DFT results

| Crystal | Space group | Functional | Binding energy of a hydrogen-like donor [meV] | Orbital radius of a hydrogen-like donor [Å] | Static permittivity that screens a point charge |
|---|---|---|---|---|---|
| Na<sub>5</sub>InS<sub>4</sub> | P2<sub>1</sub>/m | r²SCAN | 71.9 | 11.6 | 9.0 |